{"formula": "C10H23N2O2PS2", "sg": "P-1, triclinic", "xc": "r²SCAN+rVV10", "volume of the unit cell (Z = 2) [Å³]": 789.6}
{"formula": "Mn2GeC", "sg": "P63/mmc, hexagonal", "xc": "r²SCAN+rVV10", "volume of the unit cell (8 atoms) [Å³]": 88.88}
{"formula": "intermetallic Fe2PdNi", "sg": "P3m1, trigonal", "xc": "PET-OMat-S (machine-learned potential)", "volume of the unit cell (Z = 1) [Å³]": 50.47}
{"formula": "lanthanum gallium silicide (La2GaSi)", "sg": "Amm2, orthorhombic", "xc": "r2SCAN meta-GGA", "volume of the unit cell [Å³]": 216.6, "number of atoms in the cell": 8}
{"formula": "intermetallic MgNi2In", "sg": "P63/mmc, hexagonal", "xc": "r2SCAN meta-GGA", "volume of the unit cell [Å³]": 120.1, "number of atoms in the cell": 8, "volume per atom [Å³]": 15.01}
{"formula": "Ra3CoO4", "sg": "R-3c", "xc": "r2SCAN meta-GGA", "volume of the unit cell (hexagonal axes) [Å³]": 974.4, "number of formula units Z": 6}
{"formula": "Ti2MoPd", "sg": "Fm-3m", "xc": "r2SCAN meta-GGA", "volume of the unit cell [Å³]": 245.9, "number of formula units Z": 4, "volume per atom [Å³]": 15.37}
{"formula": "Rb2VO2F3", "sg": "Pnma, orthorhombic", "xc": "r2SCAN meta-GGA", "volume of the unit cell (32 atoms) [Å³]": 518.1}
{"formula": "intermetallic V6GaAl5", "sg": "C2/m, monoclinic", "xc": "DFT (PBEsol)", "volume of the unit cell (24 atoms) [Å³]": 330.5}
{"formula": "BaSr2Te3", "sg": "C2/c", "xc": "GAM", "volume of the unit cell (Z = 4) [Å³]": 1010}
{"formula": "MgZnSSe", "sg": "R3m, rhombohedral", "xc": "PET-OMAD-S (machine-learned potential)", "volume of the unit cell (hexagonal axes) [Å³]": 269.2, "number of formula units Z": 3}
{"formula": "cesium indium zinc selenide (CsInZnSe2)", "sg": "Cmme, orthorhombic", "xc": "HSE06 hybrid DFT", "volume of the unit cell [Å³]": 692.7, "number of atoms in the cell": 20}
{"formula": "SrCoZn6", "sg": "P4/mmm", "xc": "HSE06 hybrid DFT", "volume of the unit cell [Å³]": 154.6, "number of atoms in the cell": 8}
{"formula": "intermetallic CaAuHg3", "sg": "I4mm, tetragonal", "xc": "r2SCAN meta-GGA", "volume of the unit cell [Å³]": 248.2, "number of atoms in the cell": 10}
{"formula": "Cs2Pb2Cl3Br3", "sg": "P-4m2, tetragonal", "xc": "DFT (PBEsol)", "volume of the unit cell (10 atoms) [Å³]": 379.7}
{"formula": "BeZn3S4", "sg": "P-43m", "xc": "DFT (PBE)", "volume of the unit cell (8 atoms) [Å³]": 149.0}
{"formula": "platinum nickel silicide (PtNi2Si4)", "sg": "R-3m, rhombohedral", "xc": "HSE06 hybrid DFT", "volume of the unit cell (hexagonal axes) [Å³]": 282.9, "number of formula units Z": 3}
{"formula": "intermetallic CaIr3", "sg": "R-3m, rhombohedral", "xc": "r2SCAN meta-GGA", "volume of the unit cell (hexagonal axes, Z = 9) [Å³]": 631.8}
{"formula": "intermetallic YAu2AgGa2", "sg": "P-3m1, trigonal", "xc": "AM05", "volume of the unit cell [Å³]": 110.2, "number of formula units Z": 1}
{"formula": "intermetallic HfAuGa", "sg": "P-6m2, hexagonal", "xc": "DFT (PBE)", "volume of the unit cell (Z = 2) [Å³]": 111.1}
{"formula": "cadmium zinc selenide (CdZn6Se7)", "sg": "R3m, rhombohedral", "xc": "Stillinger-Weber (force field)", "volume of the unit cell (hexagonal axes) [Å³]": 984.1, "number of formula units Z": 3}
{"formula": "SrLaMo", "sg": "I4/mmm", "xc": "r2SCAN meta-GGA", "volume of the unit cell (12 atoms) [Å³]": 380.8, "volume per atom [Å³]": 31.73}
{"formula": "La6AsP2Sb3", "sg": "C2/m, monoclinic", "xc": "HSE06 hybrid DFT", "volume of the unit cell (24 atoms) [Å³]": 753.2}
{"formula": "Ti2WMoAl12", "sg": "P4/mmm", "xc": "DFT (PBEsol)", "volume of the unit cell (16 atoms) [Å³]": 241.6}